Within DFT (PBEsol), triclinic Pd$_3$Pt$_5$In$_4$ (P-1, triclinic) is found to have an incompressibility of 185 GPa.
triclinic Al$_2$Ge$_2$O$_7$ (P-1, triclinic) was studied in r2SCAN meta-GGA, where its incompressibility equals 236 GPa.
Within r2SCAN meta-GGA, WO3 (Fd-3m) is found to have an incompressibility of 137 GPa. Experiment gives WO3 (P21/c) a bulk modulus of 27 GPa.
Within r2SCAN+rVV10, C12H10Cu2N4O8 (P21/c) is found to have an incompressibility of 18 GPa.